Calculated properties

monoclinic Ba₃SrPd₂ in C2/m
functional: r²SCAN+rVV10
density of states at the Fermi energy: 0.44 per eV per atom

tetragonal NiGaTe₂ in I4̄2d
functional: r²SCAN+rVV10
density of states at the Fermi energy: 0.55 per eV per atom

monoclinic Sc₆CP₂ in P2₁/c
functional: r²SCAN
density of states at the Fermi energy: 0.52 per eV per atom

monoclinic Sr₂YHfAs₄ in P2/m
functional: r²SCAN+rVV10
density of states at the Fermi energy: 0.34 per eV per atom

orthorhombic AgSc₆S₄ in Cmcm
functional: r²SCAN
density of states at the Fermi energy: 0.54 per eV per atom

tetragonal Sc₂TiInC in P4/mmm
functional: r²SCAN
density of states at the Fermi energy: 0.42 per eV per atom

orthorhombic Ag₅In₂ in Cccm
functional: r²SCAN
density of states at the Fermi energy: 0.31 per eV per atom

hexagonal NdMgPt in P6̄2m
functional: r²SCAN
density of states at the Fermi energy: 0.80 per eV per atom

La2PtGe6 in C2/m
functional: r²SCAN
density of states at the Fermi energy: 0.22 per eV per atom

tetragonal Sr₂Ni₃ZnGe₄ in P4̄m2
functional: r²SCAN
density of states at the Fermi energy: 0.45 per eV per atom

orthorhombic Zr₂NiN in Cmcm
functional: r²SCAN
density of states at the Fermi energy: 0.48 per eV per atom

tetragonal ScNbCo₂ in P4/mmm
functional: r²SCAN
density of states at the Fermi energy: 0.53 per eV per atom